crystal & symmetry & case & functional & frequency below which heat is carried in 100 nm grains (50%) [cm-1] & frequency below which heat is carried in 100 nm grains (90%) [cm-1] \\
\hline
Sr6Mn5O15 & R32 & for T = 300 K & r²SCAN+U & 67 & 303 \\
Ca6N2Se3 & R-3c & for T = 600 K & DFT-r2SCAN & 64 & 240 \\
Cs2Sn3Sb2S10 & P2_1/c & for T = 300 K & r²SCAN+rVV10 & 24 & 92 \\
BaSrMgTeO6 & F-43m & at 300 K & DFT-r2SCAN & 100 & 329 \\
goethite (iron(III) oxide-hydroxide) & - & for T = 300 K & r²SCAN+U & 124 & 269 \\
Ca4GeSe5 & I4 & at 300 K & r²SCAN+rVV10 & 90 & 184 \\
3R-CuRhO2 & - & for T = 300 K & DFT-r2SCAN & 165 & 258 \\
double perovskite NaGdMgWO6 & - & for T = 600 K & DFT-r2SCAN & 60 & 267 \\
CdV2(P2O7)2 & P-1 & for T = 600 K & r²SCAN+U & 130 & 607 \\
Ba3Zr2VO9 & C2/m & for T = 300 K & r²SCAN+U & 139 & 283 \\
SrMg5P4 & P-3m1 & for T = 300 K & DFT-r2SCAN & 94 & 274 \\
NaGe3P3 & Pmc2_1 & for T = 300 K & DFT-r2SCAN & 70 & 146 \\
SrTiIrO6 & P312 & for T = 600 K & DFT-r2SCAN & 60 & 162 \\
La8O8Te3Se & P4/mmm & for T = 600 K & DFT-r2SCAN & 79 & 357 \\
SrCa2O3 & P-3m1 & for T = 600 K & DFT-r2SCAN & 118 & 302 \\
BaSnTeO6 & P312 & at 300 K & DFT-r2SCAN & 74 & 245 \\
β-sodium gallate & - & for T = 300 K & DFT-r2SCAN & 83 & 202 \\
Ge3SeS2 & P2_1/m & for T = 600 K & r²SCAN+rVV10 & 65 & 109 \\
MnCrVS4 & Cm & at 300 K & DFT-r2SCAN & 79 & 165 \\
CaAlO(BO3) & Ccc2 & for T = 300 K & DFT-r2SCAN & 75 & 380 \\
ordered Hf0.5Zr0.5GeO4 & I-4m2 & for T = 300 K & DFT-r2SCAN & 100 & 274 \\
BaSrMgAsP & Cmc21 & at 300 K & r²SCAN+rVV10 & 54 & 175 \\
silver monoxide & P2_1/c & for T = 300 K & DFT-r2SCAN & 89 & 257 \\
CoSc2IrO8 & Cmmm & for T = 300 K & r²SCAN+U & 97 & 284 \\